orthorhombic EuCd2Ag3 in Cmmm, No. 65
functional: PBEsol
remark: another spin order may be lower
total spin moment: 7.09 μB per formula unit

InSb-I
functional: r2SCAN+rVV10
total spin moment: 0.00 μB per formula unit